Simulation summary

Formula & Symmetry & Method & Result \\
\hline
Mo2C & Pbcn & r2SCAN meta-GGA & cell volume V 148.9 Å³; number of atoms in the cell 12; volume per atom 12.41 Å³ \\
ordered MoS₁.₅Se₀.₅ & P2₁/m & r²SCAN+rVV10 & unit cell volume (12 atoms) 225.2 Å³ \\
silver gallate & P3m1 & SevenNet-0 (machine-learned potential) & unit cell volume 56.87 Å³; number of formula units Z 1; volume per atom 14.22 Å³ \\
ordered PtGe₀.₅Si₀.₅ & P2₁/m & PET-MAD-S 1.6 (machine-learned potential) & volume of the unit cell 126.6 Å³; number of atoms in the cell 8 \\
AlB₅As₆ & Amm2 & rev-vdW-DF2 & volume of the unit cell (Z = 2) 471.8 Å³ \\
Li₅Ge & R32 & DFT (PBEsol) & unit cell volume (hexagonal axes, Z = 3) 282.4 Å³; volume per atom 15.69 Å³ \\
gamma-YPS & - & DFT (PBEsol) & cell volume (Z = 2) 282.6 Å³; volume per atom 12.85 Å³ \\
cubic SrTiO3 & Pm-3m & DFT (PBEsol) & volume of the unit cell 59.13 Å³; number of atoms in the cell 5 \\
NbFeAs & Pnma & DFT (PBE) & unit cell volume 168.7 Å³; number of formula units Z 4 \\
NaCl-type magnesium selenide & - & r2SCAN meta-GGA & volume of the conventional unit cell (8 atoms) 163.9 Å³ \\
CsICl₆ & R-3m & DFT-LDA & conventional cell volume (hexagonal axes, Z = 3) 682.0 Å³; volume per atom 28.42 Å³ \\
RhBi₂ & Pa-3 & r2SCAN meta-GGA & unit cell volume 296.4 Å³; number of formula units Z 4 \\
FeNi₃B₄ & Pm & DFT (PBEsol) & unit cell volume (Z = 1) 62.27 Å³ \\
Cs₂FCl & P4/mbm & DFT (PBEsol) & volume of the unit cell (Z = 2) 245.9 Å³ \\
MgSc₂SiO₆ & R3 & r2SCAN meta-GGA & volume of the conventional unit cell (hexagonal axes) 298.8 Å³; number of formula units Z 3 \\
TiVC₂ & P4/mmm & DFT (PBE) & unit cell volume (Z = 1) 38.11 Å³ \\
1T-hafnium(IV) selenide & - & vdW-DF3-opt2 & unit cell volume 73.89 Å³; number of atoms in the cell 3; volume per atom 24.63 Å³ \\
magnesium metagermanate & C2/m & DFT (PBEsol) & unit cell volume (20 atoms) 217.5 Å³ \\
TiO2 & P3221 & LDA+U & unit cell volume 144.9 Å³; number of formula units Z 3 \\
TaNiCo₄ & F-43m & MACE-MPA-0 (machine-learned potential) & conventional cell volume (24 atoms) 289.8 Å³; volume per atom 12.07 Å³ \\
TiTaCo3Ir & R3m & DFT (PBEsol) & unit cell volume (hexagonal axes) 231.9 Å³; number of formula units Z 3 \\
MgRuRhIrGeSi & Pnma & r2SCAN meta-GGA & cell volume V 344.4 Å³; number of formula units Z 4 \\
B₃N₂P & P3m1 & GFN1-xTB (tight binding) & cell volume V 47.08 Å³; number of atoms in the cell 6; volume per atom 7.847 Å³ \\
CdZnO₂ & P3m1 & MACE-MPA-0 (machine-learned potential) & volume of the conventional unit cell 175.2 Å³; number of formula units Z 3 \\